Simulation summary

Compound & Space group & System & Functional & Remark & Result & experimental value \\
\hline
rhombohedral VSnLi$_{2}$Br$_{6}$ & #146 & - & r²SCAN+U+rVV10 & - & computed bandgap energy 2.75 eV & - \\
orthorhombic AlZr$_{6}$C$_{4}$ & #63 & - & r2SCAN & metallic, and in good metals electrons carry most of the heat & bulk/shear modulus ratio 1.42; speed of sound (longitudinal) 7.32 km/s; speed of sound (transverse waves) 4.41 km/s; mean sound speed 4.87 km/s; θ$_{Debye}$ 583 K; minimum lattice thermal conductivity 1.5 W/(m·K) & - \\
orthorhombic BiZr$_{4}$Ti$_{4}$Sb$_{3}$ & #38 & - & PBEsol+DMFT & - & maximum long-time d-shell magnetic moment in the paramagnetic phase 0.393 Bohr magnetons; maximum instantaneous local moment of a d shell 1.738 Bohr magnetons; quasiparticle mass enhancement 1.238 & - \\
FeTiV4O12 & C2 & - & r²SCAN+U & - & mean net atomic charge of Fe from Bader analysis 1.54 e; mean net atomic charge of Ti from Bader analysis 2.43 e; mean net atomic charge of V from Bader analysis 2.26 e; mean net atomic charge of O from Bader analysis -1.08 e & - \\
C16H28N2O4 & P-1 & - & r²SCAN+rVV10 & - & pressure coefficient of the band gap dE_g/dP -19.8 meV/GPa; computed bandgap volume deformation potential α$_{V}$ 0.24 eV; computed hydrostatic deformation potential of the lowest direct gap (dE/d ln V) 0.09 eV; bulk modulus of elasticity 12.0 GPa & - \\
AlSiO3 & P-31m & (10-10) surface, 12.3 Å film & r²SCAN+D4 & - & conduction band minimum below the vacuum level 1.70 eV & - \\
rhombohedral Sr$_{4}$RaCl$_{10}$ & #166 & - & r²SCAN+rVV10 & - & valence-band separation E$_{v1}$ − E$_{v2}$ 0.06 eV & - \\
rhombohedral WS$_{2}$ & #160 & - & PBEsol, with the gap widened to HSE06's & - & ε$_{∞}$ (scissor-corrected to the HSE06 gap) 11.0; ε$_{static}$ (E$_{g}$ widened to the HSE06 value) 11.0 & - \\
Hf2Ru3Si4 & C2/c & 99Ru Mössbauer spectrum & r2SCAN & - & mean IS (vs. metallic Ru) -0.35 mm/s & - \\
rhombohedral ordered LaTe$_{0.5}$S$_{0.5}$ & #166 & - & r²SCAN+rVV10 & - & bulk elastic modulus 71 GPa & - \\
tetragonal AgLiB$_{2}$Se$_{4}$ & #82 & - & r2SCAN & - & lowest zone-center optical phonon frequency (negative if imaginary) 57.77 cm-1 & - \\
cubic RhMn & #221 & - & PBEsol & - & DOS within ~0.4 eV of E$_{F}$ 0.782 states/eV per atom; spin polarisation in the vicinity of the Fermi level 69.59 %; maximum spin magnetic moment on a single atom 3.431 Bohr magnetons & RhMn (tetragonal CuAu (L1_0) type, P4/mmm): ordered moment = 2.3 μB (for Mn, 77 K, neutron diffraction) \\
MgAl2SiN4 & I-42m & interstitial H, in the growth that favours it most & r²SCAN with HSE06 band edges & - & energy of formation for net charge +1 with the electron chemical potential at the VBM -0.65 eV; energy of formation for net charge 0 with the electron chemical potential at the VBM 3.56 eV; energy of formation for net charge -1 with the electron chemical potential at the VBM 5.85 eV & - \\
Pb2GeI6 & R-3m & - & r²SCAN+rVV10 & - & average electron effective mass 0.43 mₑ & - \\
Zr$_{3}$Si$_{2}$/silicon(001) interface, with Bi segregation & - & - & r2SCAN & - & interfacial energy γ 1.11 J/m2 & - \\
orthorhombic InNi$_{14}$Co & #38 & - & r2SCAN & - & computed bandgap energy 0.00 eV & - \\
orthorhombic RhZr$_{2}$Si & #38 & - & r2SCAN & - & unscreened Drude plasma frequency ħω_p 3.79 eV; unscreened plasma energy (minimum over polarisation directions) 3.09 eV; energy of the lowest-lying plasmon 16.42 eV; plasmonic quality factor −ε$_{1}$/ε$_{2}$ at 633 nm 0.10; absorptance averaged over the solar spectrum in the opaque limit 42 %; fraction of daylight transmitted by a 10-nm-thick film 21 % & - \\
orthorhombic Ga$_{7}$Ni$_{2}$Y$_{3}$ & #65 & - & r2SCAN & - & ω$_{p}$ 4.3 eV; r.m.s. band velocity at the Fermi level 0.53 ×10⁶ m/s; density of states at the Fermi level for both spins 0.45 per eV per atom; electron–phonon coupling constant λ 0.49; electron-phonon coupling parameter for transport 0.50; phonon energy ħω where cumulative λ$_{tr}$(ω) reaches λ$_{tr}$/2 13 meV & - \\
rhombohedral Ir$_{3}$PdYb$_{2}$ & #166 & - & r²SCAN-L & - & E$_{f}$ -0.75 eV per atom & - \\
tetragonal PtNbHf$_{2}$ & #123 & - & r2SCAN & - & Fermi-level DOS projected onto Hf 5d orbitals (per eV per Hf atom) 0.67; Fermi-level DOS projected onto Nb 4d orbitals (per eV per Nb atom) 1.14; Fermi-level DOS projected onto Pt 5d orbitals (per eV per Pt atom) 0.18 & - \\
tetragonal Zn$_{12}$Sm & #139 & - & r2SCAN & - & Δa/a (%) per 1% ΔV/V 0.31; percent expansion of the c axis for 1% volume expansion 0.38 & - \\
trigonal In$_{2}$Ti$_{6}$N & #164 & (10$\bar{1}$0)-oriented surface, slab thickness = 20.4 Å & PBEsol & - & surface energy γ 1.76 J/m2 & - \\
monoclinic Gd$_{4}$B$_{4}$O$_{11}$F$_{2}$ & #15 & temp. 300 K & r2SCAN & - & median mean free path of heat carriers 14 nm; median phonon group velocity (heat-carrying modes) 2.5 km/s; median τ of heat-carrying phonons 5.4 ps & - \\
orthorhombic TlFr$_{2}$As & #38 & - & r²SCAN+rVV10 & - & n-type DOS effective mass 0.94 mₑ; effective density of states in the conduction band at 300 K 2.3e+19 cm⁻³; energy of the next conduction band above the lowest one 1.33 eV; hole eff. mass 2.2 mₑ; hole DOS effective mass 3.7 mₑ; effective valence band density of states (300 K) 1.8e+20 cm⁻³ & - \\